DFT results

| compound | symmetry | method | result |
|---|---|---|---|
| UBa3TlS6 | R-3c | r2SCAN+rVV10 | electric field gradient V$_{zz}$ at Tl -15.3 ×10²¹ V/m²; Tl quadrupolar asymmetry parameter η$_{Q}$ 0.00; electric field gradient V$_{zz}$ at Ba -7.91 ×10²¹ V/m²; Ba quadrupolar asymmetry parameter η$_{Q}$ 0.03; magnitude of the Ba quadrupole coupling constant 45.1 MHz; max. NQR freq. (Ba) 22.6 MHz |
| SrAg3S3 | R-3 | r²SCAN | electric field gradient V$_{zz}$ at S -2.74 ×10²¹ V/m²; S quadrupolar asymmetry parameter η$_{Q}$ 0.56; magnitude of the S quadrupole coupling constant 4.60 MHz; max. NQR freq. (S) 2.42 MHz |
| Tl$_{2}$SrMgF$_{6}$ | C2/m, no. 12 | r²SCAN | electric field gradient V$_{zz}$ at Mg -0.143 ×10²¹ V/m²; Mg quadrupolar asymmetry parameter η$_{Q}$ 0.70; magnitude of the Mg quadrupole coupling constant 0.689 MHz; max. NQR freq. (Mg) 0.192 MHz |
| ScTa4S8 | P63/mmc | r²SCAN | electric field gradient V$_{zz}$ at Sc -3.56 ×10²¹ V/m²; Sc quadrupolar asymmetry parameter η$_{Q}$ 0.00; magnitude of the Sc quadrupole coupling constant 18.9 MHz; max. NQR freq. (Sc) 4.06 MHz |